DFT results

Sr8Y3Cu8InNb4O32 (P1) by r²SCAN -> cell volume V 690.5 Å³, number of formula units Z 1
YCoSn2 (Cmcm) by SG4 -> conventional cell volume 319.9 Å³, number of formula units Z 4
Cs3RbEu4Mo8O32 (C2) by r²SCAN -> unit cell volume 1564 Å³, number of formula units Z 2
Co2Pd3Ni3 (Pm) by HSE06 -> unit cell volume (Z = 1) 107.0 Å³
Sc3AlN (Pm-3m) by GGA-PBE -> cell volume (5 atoms) 86.33 Å³
CsTaS3 (Cmc2_1) by GGA-PBE -> unit cell volume (Z = 4) 600.0 Å³
SrV2PdO8 (P-3) by PET-MAD-S 1.6 (machine-learned potential) -> cell volume V 161.7 Å³, number of formula units Z 1
La3Ga3Cr2O12 (Ia-3d) by r2SCAN+U -> cell volume V (160 atoms) 2030 Å³